When a S_Zn center in Hg₂ZnS₃ [Cmc2₁] is calculated with DD-RSH-CAM, the transition level above valence band (+1/0) is 1.07 eV and the transition level below conduction band (+1/0) is 0.53 eV.
We ran DFT-r2SCAN on Ta4Nb4Tc [I4/mmm] and found that its states at the Fermi level per eV per atom of its element (Ta 5d) is 0.84, its states at the Fermi level per eV per atom of its element (Nb 4d) is 1.11 and its states at the Fermi level per eV per atom of its element (Tc 4d) is 0.52.
We ran DFT-r2SCAN on LaRhZn₁₁ [C2/m] and found that its energy of formation is -0.3 eV/atom.
We ran DFT-r2SCAN on Y₂Zn₆Ge₃ [P-62m] and found that its reflectance (450 nm) is 63 %, its reflectance (550 nm) is 60 %, its reflectance (633 nm) is 60 % and its reflectance (650 nm) is 59 %.
When HfZr2S2Se4 [P3m1] is calculated with r2SCAN+D3(BJ), the volume is 24 Å³/atom.
When Fm-3m TiN (100)/R-3m RbLuSe₂ (10-14) is calculated with r2SCAN+rVV10 (remark: this method failed a lab check: work of separation), the work of separation is 0.74 J/m².
We ran DFT-r2SCAN on Ir₂Ag [I4/mmm] and found that its resistivity from phonons at 300 K (in the basal plane) is 10.26 μΩ cm, its resistivity from phonons at 300 K (along c) is 14.77 μΩ cm, its electron-phonon coupling constant λ is 0.261 and its electrons' mean free path at 300 K is 10.69 nm.
We ran r2SCAN+rVV10 on Rb₂TaBr₄Cl₂ [C2/m] and found that its distance to the next valence band of its spin is 2.15 eV.
When TiTaZn₄ [F-43m] is calculated with DFT-r2SCAN (remark: metallic, and in good metals electrons carry most of the heat), the bulk over shear modulus is 1.76, the longitudinal sound speed is 5.18 km/s, the transverse sound speed is 2.95 km/s, the mean sound speed is 3.27 km/s, the Debye temperature is 399 K and the minimum lattice thermal conductivity is 1.0 W/(m K).
When Mg₆ZrO₈ [Fm-3m] is calculated with DFT-HSE06, the calculated least direct gap is 6.27 eV and the calculated band gap with spin-orbit coupling is 6.20 eV.
We ran r2SCAN and r2SCAN+rVV10 on Ca2SnS4 [Pnma] and found that its highest polar longitudinal frequency is 406 cm-1.
When amorphous Ga8Se62S30 is calculated with r2SCAN+rVV10 (remark: a learned potential made the glass; this method failed its lab check; its conductivities tend to be low), the Allen-Feldman thermal conductivity (600 K) is 0.141 W/(m K).